DFT results

Compound & Space group & Method & Result \\
\hline
MgCo2Mn4O12 & C2 & r2SCAN+U+rVV10 & μ0M 0.72 T \\
rhombohedral RhCo3Ti4 & R-3m & r2SCAN meta-GGA & μ0M 0.37 T; DOS spin polarization at EF 67 % \\